Computed values

According to r²SCAN+rVV10, BaSrBiF2 [I4mm] has a V_zz(F) of -1.15 ×10²¹ V/m² and an EFG asymmetry parameter η at the F site of 0.44.

According to r²SCAN+U, Cu3Co3Te2O12 [I213] has a V_zz(Cu) of -18.6 ×10²¹ V/m², an EFG asymmetry parameter η at the Cu site of 0.07, a Cu quadrupolar coupling constant C_Q (absolute value) of 99.1 MHz, a position of the highest-frequency peak in the copper NQR spectrum of 49.6 MHz, a V_zz(Co) of 11.2 ×10²¹ V/m² and an EFG asymmetry parameter η at the Co site of 0.31.

At the r²SCAN level, the zirconium manganese ruthenium boride Zr2MnRu5B2 [P4/mbm, No. 127] shows a V_zz(Zr) of 6.00 ×10²¹ V/m², an EFG asymmetry parameter η at the Zr site of 0.66, a Zr quadrupolar coupling constant C_Q (absolute value) of 25.5 MHz, a position of the highest-frequency peak in the zirconium NQR spectrum of 7.14 MHz, a V_zz(Mn) of -0.37 ×10²¹ V/m² and an EFG asymmetry parameter η at the Mn site of 0.00.

According to r²SCAN+U, SrV13O18 [P1] has a V_zz(Sr) of 1.50 ×10²¹ V/m², an EFG asymmetry parameter η at the Sr site of 0.46, a Sr quadrupolar coupling constant C_Q (absolute value) of 11.1 MHz and a position of the highest-frequency peak in the strontium NQR spectrum of 1.81 MHz.

According to r²SCAN, intermetallic Ca12AgZn6 [Im-3, No. 204] has a V_zz(Ag) of 0.00 ×10²¹ V/m².

According to r²SCAN, intermetallic RhBi2 [P21/c, No. 14] has a V_zz(Rh) of 3.63 ×10²¹ V/m² and an EFG asymmetry parameter η at the Rh site of 0.68.

According to r²SCAN+rVV10, YBiOSe2 [P4/nmm, No. 129] has a V_zz(Y) of 9.17 ×10²¹ V/m², an EFG asymmetry parameter η at the Y site of 0.00, a V_zz(Bi) of -33.4 ×10²¹ V/m², an EFG asymmetry parameter η at the Bi site of 0.00, a Bi quadrupolar coupling constant C_Q (absolute value) of 341 MHz and a position of the highest-frequency peak in the bismuth NQR spectrum of 56.8 MHz.

According to r²SCAN, Sc4GeCBi [Cmcm, No. 63] has a V_zz(Bi) of -14.8 ×10²¹ V/m², an EFG asymmetry parameter η at the Bi site of 0.26, a Bi quadrupolar coupling constant C_Q (absolute value) of 151 MHz and a position of the highest-frequency peak in the bismuth NQR spectrum of 25.0 MHz.

At the r²SCAN level, the lanthanum silver silicide LaAgSi [P63/mmc, No. 194] shows a V_zz(Si) of -1.48 ×10²¹ V/m² and an EFG asymmetry parameter η at the Si site of 0.00.

At the r²SCAN level, the strontium silver titanium sulfide SrAg2TiS4 [I222, No. 23] shows a V_zz(Ag) of -12.6 ×10²¹ V/m², an EFG asymmetry parameter η at the Ag site of 0.73, a V_zz(Sr) of -3.09 ×10²¹ V/m², an EFG asymmetry parameter η at the Sr site of 0.32, a Sr quadrupolar coupling constant C_Q (absolute value) of 22.8 MHz and a position of the highest-frequency peak in the strontium NQR spectrum of 3.77 MHz.

According to r²SCAN+rVV10, C18H18AuN6NaO2S6 [P-1, No. 2] has a V_zz(Na) of 1.89 ×10²¹ V/m², an EFG asymmetry parameter η at the Na site of 0.15, a Na quadrupolar coupling constant C_Q (absolute value) of 4.76 MHz, a position of the highest-frequency peak in the sodium NQR spectrum of 2.39 MHz, a V_zz(O) of -13.6 ×10²¹ V/m² and an EFG asymmetry parameter η at the O site of 0.39.

At the r²SCAN level, IrSe2F [C2/m] shows a V_zz(Se) of 31.0 ×10²¹ V/m², an EFG asymmetry parameter η at the Se site of 0.74, a V_zz(F) of -12.2 ×10²¹ V/m² and an EFG asymmetry parameter η at the F site of 0.93.